First-principles data

1. ordered K2Te1.5S1.5 in #1: r2SCAN+rVV10 shear modulus 11 GPa, Young's modulus 29 GPa
2. Al3AsTe3 in #8: r2SCAN+rVV10 and r2SCAN (remark: signs depend on the cell's orientation) piezoelectric strain coefficient (d11) 1.9 pC/N, piezoelectric strain coefficient (d12) 0.6 pC/N, piezoelectric strain coefficient (d13) -0.5 pC/N, piezoelectric strain coefficient (d15) 3.9 pC/N, piezoelectric strain coefficient (d24) 0.8 pC/N, piezoelectric strain coefficient (d26) 1.7 pC/N
3. Cu2AsTeSe2 in Cmc21: DFT-r2SCAN volume 24.1 Å³ per atom
4. Pb4CdSTe4 in C2/m, neutral Te-on-Pb antisite (next to 3 S and 3 Te), 30-atom cell, from the pure elements: DFT-PBEsol defect formation energy 1.67 eV
5. MgGaSn4 in P21/c: DFT-r2SCAN field gradient Vzz (Mg) -0.65 ×10²¹ V/m², field gradient's asymmetry (Mg) 0.93, quadrupole coupling size (Mg) 3.14 MHz, highest NQR line (Mg) 0.842 MHz, field gradient Vzz (Ga) -3.05 ×10²¹ V/m², field gradient's asymmetry (Ga) 0.96
6. ordered Hf0.5Zr0.5O2 in #4, native hafnium interstitial: DFT-HSE06 (remark: further charges may be stable) transition level above valence band (+4/+3) 3.53 eV, transition level below conduction band (+4/+3) 2.20 eV, transition level above valence band (+3/+2) 4.09 eV, transition level below conduction band (+3/+2) 1.65 eV, transition level above valence band (+2/+1) 4.23 eV, transition level below conduction band (+2/+1) 1.51 eV
7. Ag2CuPTe4 in I-4: HSEsol net moment 0.00 μB per atom
8. ordered VGe0.5Si1.5 in #38: PET-MAD-S 1.6 (machine-learned potential) volume 12.8 Å³ per atom
9. CsMnF4·2H2O in #15: r2SCAN+U elastic constant (C44) 7.8 GPa, elastic constant (C55) 13.3 GPa, elastic constant (C66) 10.7 GPa, elastic constant (C15) 3.6 GPa, elastic constant (C25) 4.0 GPa, elastic constant (C35) 2.0 GPa
10. CsHF2 in P63/mmc: DFT-HSE06 calculated smallest direct gap 8.174 eV, shear modulus (Hill average) 2.56 GPa, Young's modulus (Hill average) 7.29 GPa, elastic constant C11 21.15 GPa, elastic constant C12 12.15 GPa, elastic constant C13 12.31 GPa
11. SnLi2F6 in #150, +2% biaxial strain in the (10-10) plane, other dimensions held: GW (G₀W₀@PBEsol) calculated smallest direct gap 9.615 eV
12. ZnBa in #221: DFT-r2SCAN unscreened plasma energy of free electrons 4.95 eV, lowest plasmon 3.50 eV, width of clear window above plasmon 0.00 eV, plasmonic quality −ε1/ε2 at 633 nm 0.21, sunlight absorbed by an opaque piece 35 %, daylight through a 10 nm film 32 %
13. BaLiAs in #187: r2SCAN+rVV10 mean on site force constant (Li) 49 N/m, mean on site force constant (Ba) 60 N/m, mean on site force constant (As) 68 N/m
14. ZrCeN2Te in #11: DFT-r2SCAN calculated least direct gap 0.57 eV, calculated band gap with spin-orbit coupling 0.43 eV
15. AuY2Si3 in #69: DFT-r2SCAN resistivity times mean free path along worst axis 30.2 ×10⁻¹⁶ Ω m²
16. In2LaSr in #123: DFT-r2SCAN quadrupole coupling size (La) 21.0 MHz, highest NQR line (La) 4.49 MHz, field gradient Vzz (In) 3.82 ×10²¹ V/m², field gradient's asymmetry (In) 0.72, quadrupole coupling size (In) 71.4 MHz, highest NQR line (In) 11.4 MHz
17. SnMgSr in #189: DFT-r2SCAN mean Bader basin volume (Sr) 21.2 Å³, mean Bader basin volume (Mg) 10.7 Å³, mean Bader basin volume (Sn) 57.1 Å³
18. SnGa5 in #65: DFT-HSE06 (remark: doubtful: it relaxed to a cell whose proportions differ from the given one's by over 8%) lowest optical phonon at the zone centre (negative if imaginary) -29.37 cm⁻¹
19. Ca2Cu2Si3 in Cmcm: DFT-r2SCAN energy of formation -0.43 eV per atom
20. Sn3ZrF10 in #63: DFT-r2SCAN electron mass (along c) 1.1 m_e, electron mass (along a) 1.6 m_e, electron mass (along b) 3.7 m_e
21. TlAsF6 in R-3, electrons: r2SCAN + SOC highest power factor over relaxation time (300 K) 12 ×10¹⁰ W/(m K² s), highest power factor over relaxation time (600 K) 32 ×10¹⁰ W/(m K² s), highest power factor over relaxation time (900 K) 49 ×10¹⁰ W/(m K² s)
22. CaSnN2 in P4/nmm: DFT-PBEsol (remark: without LO-TO splitting) top optical phonon 710 cm⁻¹
23. InTi5 in #65: DFT-r2SCAN mean Bader basin volume (In) 28.1 Å³
24. GaAg2Mg in #194: DFT-r2SCAN permittivity at 633 nm (ε1) -10, permittivity at 633 nm (ε2) 21